{"compound": "Sc₂Pd₂Ag", "space_group": "P4/mbm", "method": "PET-OMAD-S (machine-learned potential)", "volume of the conventional unit cell (Z = 2) [Å³]": 178.6}
{"compound": "barium oxide", "space_group": "Cmcm", "method": "HSE06+D3", "volume of the conventional unit cell [Å³]": 162.2, "number of formula units Z": 4}
{"compound": "ZnPt₂In", "space_group": "Pmm2", "method": "PBEsol", "volume of the conventional unit cell (Z = 1) [Å³]": 63.18, "volume per atom [Å³]": 15.79}
{"compound": "Sr₂PbSnO₆", "space_group": "Fm-3m", "method": "MACE-MPA-0 (machine-learned potential)", "volume of the conventional unit cell [Å³]": 593.7, "number of atoms in the cell": 40}
{"compound": "CrMoAs2", "space_group": "Pmc21", "method": "SevenNet-0 (machine-learned potential)", "volume of the conventional unit cell [Å³]": 127.3, "number of formula units Z": 2}
{"compound": "NaCaSnBrCl₄", "space_group": "Cm", "method": "r²SCAN+rVV10", "volume of the conventional unit cell [Å³]": 473.8, "number of atoms in the cell": 16}
{"compound": "Sc₂Fe₃Ru", "space_group": "P6₃/mmc", "method": "r²SCAN+rVV10", "volume of the conventional unit cell [Å³]": 179.6, "number of formula units Z": 2}
{"compound": "Pb3Au2O5F2", "space_group": "I4/mmm", "method": "SevenNet-l3i5 (machine-learned potential)", "remark": "doubtful: it relaxed to a cell whose proportions differ from the given one's by over 8%", "volume of the conventional unit cell [Å³]": 392.3, "number of atoms in the cell": 24, "volume per atom [Å³]": 16.34}
{"compound": "MgHgCl4", "space_group": "P-4m2", "method": "PBE+D3(BJ)", "volume of the conventional unit cell [Å³]": 162.4, "number of formula units Z": 1, "volume per atom [Å³]": 27.07}
{"compound": "pyrite-type RuS2", "space_group": "Pa-3", "method": "HSEsol", "volume of the conventional unit cell [Å³]": 171.6, "number of atoms in the cell": 12}
{"compound": "CuAlTe2", "space_group": "P-4m2", "method": "r2SCAN", "volume of the conventional unit cell (Z = 1) [Å³]": 109.5}
{"compound": "Ge₃S₃SeTe₂", "space_group": "P31m", "method": "rVV10", "volume of the conventional unit cell (9 atoms) [Å³]": 217.4}
{"compound": "CsK2Ag2H5", "space_group": "C2/m", "method": "HSE06", "volume of the conventional unit cell [Å³]": 396.6, "number of formula units Z": 2}
{"compound": "RaB₂O₄", "space_group": "R-3c", "method": "r²SCAN+rVV10", "volume of the conventional unit cell (hexagonal axes) [Å³]": 1870, "number of atoms in the cell": 126}
{"compound": "calcite-type strontium carbonate", "space_group": "R-3c", "method": "PBEsol", "volume of the conventional unit cell (hexagonal axes) [Å³]": 428.8, "number of atoms in the cell": 30, "volume per atom [Å³]": 14.29}
{"compound": "TaNbC₂", "space_group": "R-3m", "method": "r²SCAN+rVV10", "volume of the conventional unit cell (hexagonal axes) [Å³]": 133.6, "number of formula units Z": 3}